At the MACE-MPA-0 (machine-learned potential) level, Pt5Pd2Zn intermetallic (I4/mmm) shows a conventional cell volume (Z = 2) of 244.3 Å³.

At the DFT-PBEsol level, NiCu intermetallic (Pm-3m) shows a conventional cell volume of 21.70 Å³ and a number of atoms in the cell of 2.

According to DFT-PBEsol, RbK2Bi intermetallic (P-6m2) has a volume of the unit cell of 368.2 Å³ and a number of formula units Z of 2.

At the DFT (r2SCAN) level, the lanthanum gold sulfide La5AuS8 (I-4) shows a unit-cell volume of 666.5 Å³ and a number of formula units Z of 2.

According to DFT (r2SCAN), Zr2CoNi9 (P4/mmm) has a cell volume V of 145.6 Å³ and a number of atoms in the cell of 12.

According to rSCAN, half-Heusler TiNiGe (F-43m) has a cell volume of 176.7 Å³, a number of formula units Z of 4 and a volume per atom of 14.72 Å³.

At the DFT (r2SCAN) level, Mn7AsP3 (P-6m2) shows a unit cell volume of 144.5 Å³, a number of formula units Z of 1 and a volume per atom of 13.14 Å³.

At the PBE+D3(BJ) level, WMoS2Te2 (P-6m2) shows a unit cell volume of 122.3 Å³ and a number of formula units Z of 1.

According to r2SCAN+rVV10, BaCa2Bi2 (Cmc21) has a unit-cell volume of 749.0 Å³, a number of formula units Z of 4 and a volume per atom of 37.45 Å³.

According to PET-OMAD-S (machine-learned potential), the tantalum lutetium sulfide TaLuS2 (P-6m2) has a unit cell volume of 81.13 Å³, a number of formula units Z of 1 and a volume per atom of 20.28 Å³.

According to PET-OMat-S (machine-learned potential), the cobalt nickel silicide Co2NiSi6 (I4/mmm) has a cell volume (Z = 2) of 231.8 Å³ and a volume per atom of 12.88 Å³.

According to DFT-PBEsol, Nb6Si2BC (C2/m) has a unit cell volume of 287.0 Å³, a number of formula units Z of 2 and a volume per atom of 14.35 Å³.

According to r2SCAN+rVV10, GaCm3Br3 (Pm-3m) has a volume of the conventional unit cell (7 atoms) of 203.5 Å³.

At the optB86b-vdW level, InF3 (indium fluoride) (R-3c) shows a unit cell volume (hexagonal axes) of 345.6 Å³ and a number of atoms in the cell of 24.

According to SCAN, the ruthenium nickel silicide RuNiSi2 (P4/mmm) has a unit cell volume of 46.04 Å³ and a number of atoms in the cell of 4.

At the rMS-RPBEl level, the potassium calcium indium bromide KCa2InBr6 (R3) shows a cell volume V (hexagonal axes) of 1151 Å³, a number of atoms in the cell of 30 and a volume per atom of 38.38 Å³.

At the MACE-MPA-0 (machine-learned potential) level, Ga3PAsSb (P3m1) shows a cell volume V (6 atoms) of 148.0 Å³.

According to DFT (LDA), Ru2RhAl (P2/m) has a conventional cell volume of 53.22 Å³ and a number of atoms in the cell of 4.

According to DFT-PBEsol, the rubidium sodium arsenide Rb2NaAs (Cmcm) has a cell volume V (16 atoms) of 561.2 Å³.

At the hybrid DFT (HSE06) level, In5AlN3P3 (P3m1) shows a unit cell volume of 231.7 Å³ and a number of formula units Z of 1.

According to PET-MAD-S 1.6 (machine-learned potential), Ca3Ag2Ga intermetallic (P4/mmm) has a unit cell volume (Z = 1) of 148.3 Å³.

At the DFT (r2SCAN) level, Ta3Ga2 intermetallic (P4/mbm) shows a volume of the unit cell of 164.2 Å³ and a number of atoms in the cell of 10.

According to GFN1-xTB (tight binding), anatase (titanium dioxide) has a unit cell volume (12 atoms) of 122.1 Å³ and a volume per atom of 10.17 Å³.

According to DFT-PBE, SnSi2Ge3 (Pmn2_1) has a volume of the conventional unit cell (Z = 2) of 292.5 Å³ and a volume per atom of 24.38 Å³.

At the DFT (r2SCAN) level, LaNi intermetallic (R-3m) shows a cell volume (hexagonal axes, Z = 6) of 314.7 Å³.

According to r2SCAN+rVV10, In2As4N3Sb3 (P3m1) has a unit cell volume (12 atoms) of 249.2 Å³.

At the non-SCC DFTB (tight binding) level, alpha-quartz silica shows a cell volume (9 atoms) of 110.6 Å³ and a volume per atom of 12.29 Å³.

According to DFT-PBEsol, Ti9Hg3CN2 (P-3m1) has a cell volume of 213.7 Å³ and a number of atoms in the cell of 15.

At the DFT (r2SCAN) level, the cesium thallium oxide CsTlO (C2/m) shows a volume of the unit cell (Z = 4) of 343.0 Å³ and a volume per atom of 28.58 Å³.

According to DFT (r2SCAN), the titanium niobium nitride Ti3NbN5 (Cmcm) has a unit cell volume (36 atoms) of 376.2 Å³ and a volume per atom of 10.45 Å³.

At the DFT (r2SCAN) level, Au5In2Al intermetallic (Cm) shows a cell volume V (16 atoms) of 313.8 Å³.

According to PET-OMat-S (machine-learned potential), the indium gallium yttrium nitride InGa4YN6 (P3m1) has a cell volume of 162.4 Å³ and a number of formula units Z of 1.